{"compound": "monoclinic Cu3W2Re2O12", "space_group": "C2/m, no. 12", "method": "r2SCAN meta-GGA", "density [g/cm³]": 9.03, "energy above competing phases [meV/atom]": 143, "cohesive energy [eV/atom]": 5.62, "states at Fermi level [per eV per atom]": 0.34}
{"compound": "GdRh2GeSi", "space_group": "P4/nmm", "method": "r2SCAN meta-GGA", "density [g/cm³]": 9.07, "energy above competing phases [meV/atom]": 5, "cohesive energy [eV/atom]": 5.75, "states at Fermi level [per eV per atom]": 0.29}